Computed values

At the rVV10 level, Ge2SiC (P-6m2) shows a volume of the unit cell of 90.60 Å³ and a number of atoms in the cell of 4.

According to hybrid DFT (HSE06), FeCo3Si2 (iron cobalt silicide) (C2/m) (remark: doubtful) has a cell volume V (Z = 2) of 130.7 Å³.

At the DFT-PBE level, LaLu3S4 (Pm-3m) shows a unit cell volume (8 atoms) of 169.4 Å³.

At the r²SCAN+D3(BJ) level, α-SnO (P4/nmm) shows a volume of the conventional unit cell of 68.94 Å³, a number of formula units Z of 2 and a volume per atom of 17.24 Å³.

According to r²SCAN-L, Pb3SnS4 (lead tin sulfide) (P4/mmm) has a volume of the unit cell (8 atoms) of 210.2 Å³.

At the revTPSS level, TlGaTe2 (thallium gallium telluride) (I4/mcm) shows a unit cell volume of 482.7 Å³ and a number of atoms in the cell of 16.

At the HSEsol level, Ga6P3As2Sb (Pmm2) shows a unit cell volume (12 atoms) of 263.2 Å³.

At the PET-MAD-S 1.6 (machine-learned potential) level, MgZn3S4 (magnesium zinc sulfide) (P-43m) shows a conventional cell volume of 162.5 Å³ and a number of atoms in the cell of 8.

According to DFT (r2SCAN), the Rh-Pt-Cu compound Rh2Pt6Cu (C2/m) has a cell volume of 263.3 Å³ and a number of atoms in the cell of 18.

According to MACE-MPA-0 (machine-learned potential), BaCaHf2O6 (Pmm2) has a conventional cell volume of 144.4 Å³ and a number of atoms in the cell of 10.

According to DFT (r2SCAN), TiCoP (titanium cobalt phosphide) (Pnma) has a unit cell volume (12 atoms) of 143.9 Å³.

At the DFT (r2SCAN) level, RaPd2P2 (radium palladium phosphide) (P4/mmm) shows a volume of the unit cell (5 atoms) of 109.5 Å³ and a volume per atom of 21.89 Å³.

At the r²SCAN-L level, GeHfO3 (R3m) shows a cell volume (hexagonal axes) of 210.5 Å³, a number of atoms in the cell of 15 and a volume per atom of 14.03 Å³.

According to DFT-PBEsol, Bi2MnAlO6 (bismuth manganese aluminum oxide) (P4/mmm) has a unit cell volume (10 atoms) of 109.1 Å³.

At the DFT (r2SCAN) level, SiS (Pnma) shows a cell volume V of 159.8 Å³, a number of formula units Z of 4 and a volume per atom of 19.97 Å³.

According to r²SCAN+D3(BJ), Hg3Zn2Te5 (mercury zinc telluride) (C2) has a unit cell volume of 637.2 Å³, a number of formula units Z of 2 and a volume per atom of 31.86 Å³.